DFT results

With PET-OMat-S (machine-learned potential), we obtain for HfZr4N4 (I4/m) a Hill shear modulus of 122.2 GPa, a Hill-averaged Young's modulus of 305.9 GPa, an elastic stiffness c11 of 377.3 GPa, an elastic stiffness c12 of 123.1 GPa, an elastic stiffness c13 of 111.2 GPa and an elastic stiffness c33 of 400.3 GPa. With DFT (r2SCAN), we obtain for TaAu4Zn5 (P4/mmm) (remark: metallic, and in good metals electrons carry most of the heat) a B/G of 3.94, a longitudinal acoustic velocity of 3.75 km s⁻¹, a sound velocity vT (shear mode) of 1.63 km s⁻¹, a vm of 1.84 km s⁻¹, a θ_Debye of 219 K and a minimum lattice thermal conductivity of 0.62 W/m·K. Calculations on Al on Zr's site next to Cl on O's site in monoclinic ZrO2 (P21/c) with PBE0 yield a (0/−) defect level above the top of the valence band of 5.48 eV. Calculations on LaScPtFeZn4 (Amm2) with hybrid DFT (HSE06) (remark: doubtful) yield a volume per atom of 19 Å3/atom. With DFT (r2SCAN), we obtain for Nb5Pd4Pt (P4/mmm) a shear modulus of 83.7 GPa, a modulus of elasticity of 222 GPa, a Poisson's ratio σ of 0.33, a calculated density of 11.2 g/cc, a bulk modulus (K) of 213 GPa and a universal elastic anisotropy (AU) of 2.5. With r²SCAN+U, we obtain for FeAlV2O8 (P-1) a net magnetization of 0.0 μB per atom. Calculations on the point defect V(Ga)^{×} in BaGaGe (P63/mmc) (Ga-rich) with DFT (r2SCAN) (remark: Another defect let the crystal relax to a form that is 3 meV per atom lower, so the crystal may be unstable, though in a metal so small a gain may come from the sampling of k-points) yield a defect formation energy of 0.9 eV. Calculations on Ca2Pd6As (R-3m) with DFT (r2SCAN) yield a bulk modulus B0 of 116 GPa. With r²SCAN shifted to the HSE06 gap, we obtain for CaZr4O9 (C2/m) a refractive index extrapolated to infinite wavelength of 2.06, an ε_inf of 4.23, a n(589 nm) of 2.10, a static electronic birefringence of 0.076, a birefringence at a wavelength of 589 nm of 0.083 and an Abbe number of 38. Calculations on Hf3C2O (P-3m1) with DFT-PBEsol (remark: without LO-TO splitting) yield a highest optical phonon frequency at Γ of 631 cm-1. With r²SCAN+rVV10, we obtain for Pm-3m MgPd(111) on Fm-3m PtIn2(111) an interfacial work of separation of 3.11 J m⁻², a closest atomic contact across the interface of 2.75 angstrom and a ΔΦ (film relative to the substrate) of 0.13 eV. With r²SCAN+U, we obtain for MnFeIn2O6 (R3m) a calculated density of 6.18 g/cc and a signed distance to the hull of all other phases (positive above) of 28 meV/atom. With r²SCAN+SOC, we obtain for Sr4SbNTe (Cmcm) (remark: The undoped crystal's own electrons and holes change the coefficient by 10 μV/K or more up to 10¹⁹ per cm³ at 900 K, and the second set's often at heavier doping and lower temperature too. Those values hang on the gap, and on giving electrons and holes the same relaxation time. r2SCAN usually makes a gap too narrow. HSE06 gives these bands a gap of 1.09 eV) an undoped electrical conductivity over relaxation time along the a axis at 600 K of 0.0056 ×10¹⁸ per Ω m s, an undoped electrical conductivity over relaxation time along the a axis at 900 K of 0.10 ×10¹⁸ per Ω m s, an intrinsic b-axis conductivity normalised by the relaxation time τ at 600 K of 0.0017 ×10¹⁸ per Ω m s, an intrinsic b-axis conductivity normalised by the relaxation time τ at 900 K of 0.029 ×10¹⁸ per Ω m s, a relaxation-time-normalized electrical conductivity of the undoped crystal parallel to the c axis at 600 K of 0.0057 ×10¹⁸ per Ω m s and a relaxation-time-normalized electrical conductivity of the undoped crystal parallel to the c axis at 900 K of 0.11 ×10¹⁸ per Ω m s. With DFT (r2SCAN), we obtain for SnSbP2 (R-3m) an elastic constant C11 of 132 GPa, an elastic constant C12 of 47.3 GPa, an elastic constant C13 of 59.4 GPa, an elastic constant C33 of 123 GPa, an elastic constant C44 of 55.4 GPa and an elastic constant C14 of 17.5 GPa. With r²SCAN+U, we obtain for the (110) surface of Rb2NaMoF6 (Fm-3m) (terminated by 2 F over Rb2NaMoF2) an atom-projected moment m of the Mo atoms closest to the surface of 1.66 μ_B. With DFT (r2SCAN), we obtain for the (310) surface of Nb3Au (Pm-3n) an E_surf of 2.4 J m⁻². Calculations on I4/mcm Mo2B(001) on Pnma CuSbS2(001) with r²SCAN+rVV10 (remark: this method failed a lab check: work of separation) yield an interfacial work of separation of 3.06 J m⁻². With r²SCAN+rVV10, we obtain for Si0.67Ge0.26Al0.07O1.965 glass (remark: a learned potential made the glass) a mass density (ρ) of 2.614 g/cc, a modulus of elasticity of 60.603 GPa, an average cation CN of 4.000, a mean bond length ⟨d⟩ of 1.660 angstrom and a formation energy per atom of -2.645 eV per atom. Calculations on CaMn16O32 (Pm) with r²SCAN+U yield a net magnetization of 0.0 μB per atom. With DFT (r2SCAN), we obtain for gallium nitride (000-1) covered by Zr3In an interface energy of -0.07 J m⁻². Calculations on PuRuGaH2 (Cmcm) with DFT (r2SCAN) yield a calculated Eg of 0.0 eV. With r²SCAN+rVV10, we obtain for Hg5TeSe4 (P3m1) a calculated Eg of 0.0 eV. With DFT (r2SCAN), we obtain for kojonenite (Pd7SnTe2) a number of electrons in occupied 4d states per Pd atom of 9.3, an occupied Pd 4d band center relative to the Fermi level of -3.04 eV, a number of electrons in occupied 5s states per Sn atom of 1.4, an occupied Sn 5s band center relative to the Fermi level of -8.18 eV, a number of electrons in occupied 5p states per Sn atom of 2.5 and an occupied Sn 5p band center relative to the Fermi level of -4.19 eV. With DFT (r2SCAN), we obtain for Zr2FePdBi2 (I-42d) an elastic constant C11 of 206 GPa, an elastic constant C12 of 84.5 GPa, an elastic constant C13 of 79.2 GPa, an elastic constant C33 of 215 GPa, an elastic constant C44 of 50.9 GPa and an elastic constant C66 of 40.6 GPa.